DFT-HSE06 predicts that gallium aluminum oxide (Ga4Al2O9) (C2/m) has a calculated band gap Eg of 4.79 eV.
DFT (LDA) gives digallium pentatelluride (I4/m) an average volume per atom of 29.2 Å^3/atom.
DFT-r2SCAN predicts that a dilute B solute on Ge's site in SrPtGe (P213) (remark: with a chemical potential of -1.19 eV for the replaced atom) has an E_sol relative to the pure solute element of -0.24 eV.
DFT-r2SCAN gives the Ti-Nb-Ir-Pt compound TiNbIrPt (Pmmm) a Ti-site Vzz of -0.69 ×10²¹ V/m², an asymmetry parameter of the electric field gradient at Ti of 0.82, an absolute value of the nuclear quadrupole coupling constant of titanium of 4.14 MHz, a highest zero-field quadrupole resonance frequency of the Ti nuclei of 0.822 MHz, a Nb-site Vzz of -1.87 ×10²¹ V/m² and an asymmetry parameter of the electric field gradient at Nb of 0.68.
HSE06 with spin–orbit coupling predicts that electrons in Hf7ZrO16 (I-4m2) has a Seebeck coefficient (1e+18 cm⁻³ doping, 600 K) of -680 uV/K, a Seebeck coefficient (1e+19 cm⁻³ doping, 600 K) of -482 uV/K, a Seebeck coefficient (1e+20 cm⁻³ doping, 600 K) of -288 uV/K and a Seebeck coefficient (1e+21 cm⁻³ doping, 600 K) of -119 uV/K.
MACE-MPA-0+D3(BJ) (machine-learned potential) predicts that MgSc2Se4 (I-42m) (remark: without LO-TO splitting) has an ω_max(Γ) of 271 cm^-1.
r2SCAN+rVV10 gives potassium lanthanum protactinium selenide (K2LaPaSe4) (P2/m) a La-site Vzz of 3.76 ×10²¹ V/m², an asymmetry parameter of the electric field gradient at La of 0.33, an absolute value of the nuclear quadrupole coupling constant of lanthanum of 18.7 MHz and a highest zero-field quadrupole resonance frequency of the La nuclei of 3.97 MHz.
DFT-r2SCAN gives the Au-Zn-Al compound AuZnAl4 (P4/mmm) (remark: metallic, and in good metals electrons carry most of the heat) a bulk/shear modulus ratio of 1.94, a longitudinal sound velocity of 5.37 km s⁻¹, a transverse sound velocity of 2.97 km s⁻¹, a mean sound speed of 3.30 km s⁻¹, a θD of 378 K and a κL,min of 0.93 W m⁻¹ K⁻¹.
DFT-r2SCAN gives LaPtSbO6 (P312) a second-order elastic constant C11 of 254 GPa, a second-order elastic constant C12 of 142 GPa, a second-order elastic constant C13 of 108 GPa, a second-order elastic constant C33 of 171 GPa, a second-order elastic constant C44 of 59.8 GPa and a second-order elastic constant C15 of 18.1 GPa.
DFT-HSE06 gives cubic strontium titanate a length of lattice vector a of 3.895 Å. Experiment gives it a = 3.904 Å (cubic perovskite, 300 K, X-ray diffraction).
r2SCAN+U gives iron protactinium titanium oxide (Fe2PaTiO6) (P1) an average Bader volume per Fe atom of 9.9 Å^3, an average Bader volume per Pa atom of 15.6 Å^3, an average Bader volume per Ti atom of 8.4 Å^3 and an average Bader volume per O atom of 12.9 Å^3.
DFT-PBEsol predicts that Co4P4SeS3 (R3) has an E_f of -0.67 eV/atom.
DFT-r2SCAN predicts that Zr12Co5Bi (Immm) has an E_f of -0.18 eV/atom.
DFT-HSE06 gives Ga4V2O11 (P21/c) a calculated band gap Eg of 4.17 eV.
DFT-HSE06 gives a random alloy of AlN0.967Sb0.033 (P63mc) a calculated energy gap including spin-orbit interaction of 3.44 eV.
DFT-r2SCAN predicts that sodium yttrium osmium silicide (NaYOs3Si3) (P4/nmm) has a bulk modulus K of 97 GPa.
DFT-r2SCAN gives Sr2Cu(AsO4)2 (C2/m) a second-order elastic constant C11 of 123 GPa, a second-order elastic constant C12 of 45.5 GPa, a second-order elastic constant C13 of 33.9 GPa, a second-order elastic constant C22 of 167 GPa, a second-order elastic constant C23 of 27.5 GPa and a second-order elastic constant C33 of 88.6 GPa.
DFT-PBEsol gives barium hafnium zirconium nitride (Ba2HfZrN4) (I-4) a ⟨ε∞⟩ of 6.765, a polarization-averaged long-wavelength refractive index of 2.601 and a Δn (ne − no) of -0.137.
DFT-r2SCAN gives the neutral Si vacancy in Si2BAs (I-42d) (Si-rich chemical potentials) a change in net magnetisation of 0.0 μ_B.
r2SCAN+rVV10 predicts that Fm-3m MgO(100) covered by Fm-3m CaS(100) has an interfacial work of separation of 0.42 J m⁻², a shortest interatomic distance across the interface of 2.63 Å and an interface dipole Δ of 0.29 eV.
DFT-r2SCAN gives potassium lead cadmium telluride (K2PbCd2Te4) (C2/m) (+1% uniaxial strain parallel to [100]) an average volume per atom of 36.2 Å^3/atom.
PET-OMat-S+D3(BJ) (machine-learned potential) gives silver mercury oxide (Ag2HgO4) (I4_1/a) a C44 of 31.03 GPa, a Poisson's ratio νH in the Hill approximation of 0.362, a polycrystalline longitudinal elastic wave velocity vl of 3.995 km s⁻¹, a transverse sound velocity vt of the polycrystalline aggregate of 1.857 km s⁻¹ and a θD from the mean sound velocity of 264.2 K.
DFT-r2SCAN predicts that the Co-Ir-Al compound Co2IrAl4 (R-3m) has an interband imaginary permittivity ε″ at 3 eV of 8.5 and an interband imaginary permittivity ε″ at 5 eV of 8.9.
r2SCAN+U predicts that BiNi2BP2O10 (P2_1/m) has a Bi a-axis RMS displacement at 298 K of 0.072 Å, an rms displacement of Bi along the b axis at 298 K of 0.084 Å, an rms vibrational amplitude of bismuth in the c direction at 298 K of 0.062 Å, a Ni a-axis RMS displacement at 298 K of 0.075 Å, an rms displacement of Ni along the b axis at 298 K of 0.074 Å and an rms vibrational amplitude of nickel in the c direction at 298 K of 0.068 Å.